Q: What does r²SCAN shifted to the HSE06 gap give for Rb2CeCu3F12 (Cm, monoclinic)?
A: The refractive index at 589 nm at 45° to the c axis is 1.59, the refractive index along the b axis at 589 nm is 1.62 and the refractive index at 589 nm in a direction 12° from the a axis is 1.63.